Computed values

At the SCAN level, Zr$_2$MoMg (space group #123) shows a volume of the unit cell (Z = 1) of 81.99 Å³ and a volume per atom of 20.50 Å³. According to PBE, MgZn$_2$Si$_3$N$_6$ (space group #157) has a volume of the unit cell of 130.1 Å³ and a number of atoms in the cell of 12. At the vdW-DF-cx level, Na2La2SSe3 (space group P3m1) shows a volume of the unit cell (8 atoms) of 224.7 Å³ and a volume per atom of 28.08 Å³. According to r2SCAN, Ba3Sr6Ir (space group Cmcm) has a volume of the unit cell (Z = 4) of 2134 Å³.